Simulation summary

Al2CO (P-4m2) was studied in PET-OMat-S (machine-learned potential), where its volume of the unit cell equals 45.25 Å³ and its number of atoms in the cell equals 4.

La3FeSb (P4mm) was studied in r2SCAN, where its cell volume (5 atoms) equals 144.0 Å³.

Within r2SCAN+rVV10, InI2Cl (Cmcm) is found to have a volume of the conventional unit cell of 700.3 Å³, a number of atoms in the cell of 16 and a volume per atom of 43.77 Å³.

Within PBE, Y2BiSb (P4/mmm) is found to have a unit cell volume of 123.1 Å³, a number of atoms in the cell of 4 and a volume per atom of 30.77 Å³.

Within r2SCAN+U, SrCoIrO6 (P312) is found to have a cell volume of 117.6 Å³, a number of formula units Z of 1 and a volume per atom of 13.07 Å³.

HoCoFeCl7 (P-1) was studied in r2SCAN+U+rVV10, where its cell volume V (Z = 2) equals 509.8 Å³ and its volume per atom equals 25.49 Å³.

CaIrO3 (Cmcm) was studied in SCAN, where its cell volume equals 224.4 Å³ and its number of atoms in the cell equals 20.

Zr2Fe3Al (P63/mmc) was studied in r2SCAN+rVV10, where its cell volume equals 181.6 Å³, its number of formula units Z equals 2 and its volume per atom equals 15.13 Å³.